Calculated properties

DFT (r2SCAN) gives Sc<sub>5</sub>CoNi<sub>2</sub>In<sub>2</sub> (space group P4/mbm) an energy above the convex hull of 90 meV atom⁻¹, an atomization energy per atom of 4.30 eV per atom, a DOS at E<sub>F</sub> of 0.61 per eV per atom, an unenhanced Sommerfeld coefficient γ of 14.3 mJ/(mol K²) and a ρ of 5.60 g/cc.
DFT (r2SCAN) gives Li<sub>4</sub>Mg<sub>2</sub>HgGa (space group P-4m2) an energy above the convex hull of 7 meV atom⁻¹, an atomization energy per atom of 1.90 eV per atom, a DOS at E<sub>F</sub> of 0.29 per eV per atom, an unenhanced Sommerfeld coefficient γ of 5.44 mJ/(mol K²), a ρ of 4.07 g/cc and a DFT+SOC formation energy of -0.291 eV per atom.
r2SCAN+U gives Li2TiV3O8 (space group R-3m) an energy above the convex hull of 17 meV atom⁻¹, a DOS at E<sub>F</sub> of 0.09 per eV per atom, an unenhanced Sommerfeld coefficient γ of 2.9 mJ/(mol K²) and a ρ of 3.96 g/cc.
DFT (r2SCAN) gives Ni<sub>2</sub>SnSb (space group Pmmn) an energy above the convex hull of 0.0 meV atom⁻¹, an atomization energy per atom of 4.03 eV per atom, a DOS at E<sub>F</sub> of 0.51 per eV per atom, an unenhanced Sommerfeld coefficient γ of 4.76 mJ/(mol K²), a ρ of 8.74 g/cc and a DFT+SOC formation energy of -0.250 eV per atom.
DFT (r2SCAN) gives Rh<sub>2</sub>Ir (space group I4/mmm) an energy above the convex hull of 7 meV atom⁻¹, an atomization energy per atom of 6.02 eV per atom, a DOS at E<sub>F</sub> of 1.05 per eV per atom, an unenhanced Sommerfeld coefficient γ of 7.44 mJ/(mol K²), a ρ of 15.87 g/cc and a DFT+SOC formation energy of -0.028 eV per atom.
DFT (r2SCAN) gives V5MoGe2 (space group P-4m2) an energy above the convex hull of 0.0 meV atom⁻¹, an atomization energy per atom of 4.97 eV per atom, a DOS at E<sub>F</sub> of 1.13 per eV per atom, an unenhanced Sommerfeld coefficient γ of 21.28 mJ/(mol K²) and a ρ of 7.59 g/cc.
r2SCAN+rVV10 gives RbH<sub>2</sub>Cl<sub>8</sub> (space group C2/m) an energy above the convex hull of 60 meV atom⁻¹, an atomization energy per atom of 2.15 eV per atom, a DOS at E<sub>F</sub> of 0.04 per eV per atom, an unenhanced Sommerfeld coefficient γ of 1.1 mJ/(mol K²) and a ρ of 2.19 g/cc.
DFT (r2SCAN) gives Nb2MoRh (space group P4/mmm) an energy above the convex hull of 25 meV atom⁻¹, an atomization energy per atom of 6.26 eV per atom, a DOS at E<sub>F</sub> of 0.78 per eV per atom, an unenhanced Sommerfeld coefficient γ of 7.32 mJ/(mol K²) and a ρ of 9.78 g/cc.
DFT (r2SCAN) gives Ta<sub>3</sub>Nb<sub>4</sub>In (space group P4/mmm) an energy above the convex hull of 66 meV atom⁻¹, an atomization energy per atom of 6.49 eV per atom, a DOS at E<sub>F</sub> of 1.01 per eV per atom, an unenhanced Sommerfeld coefficient γ of 19.12 mJ/(mol K²), a ρ of 11.6 g/cc and a DFT+SOC formation energy of 0.010 eV per atom.
DFT (r2SCAN) predicts that LaAu<sub>2</sub>AlSn (space group P4/nmm) has an energy above the convex hull of 0.0 meV atom⁻¹, an atomization energy per atom of 4.30 eV per atom, a DOS at E<sub>F</sub> of 0.36 per eV per atom, an unenhanced Sommerfeld coefficient γ of 4.25 mJ/(mol K²), a ρ of 10.01 g/cc and a DFT+SOC formation energy of -0.795 eV per atom.
DFT (r2SCAN) gives HfTaNb<sub>14</sub> (space group Cmmm) an energy above the convex hull of 19 meV atom⁻¹, an atomization energy per atom of 6.51 eV per atom, a DOS at E<sub>F</sub> of 1.40 per eV per atom, an unenhanced Sommerfeld coefficient γ of 52.6 mJ/(mol K²), a ρ of 9.44 g/cc and a DFT+SOC formation energy of 0.017 eV per atom.
DFT (r2SCAN) predicts that YZrCu<sub>6</sub> (space group Pmm2) has an energy above the convex hull of 70 meV atom⁻¹, an atomization energy per atom of 4.28 eV per atom, a DOS at E<sub>F</sub> of 0.63 per eV per atom, an unenhanced Sommerfeld coefficient γ of 11.84 mJ/(mol K²) and a ρ of 7.66 g/cc.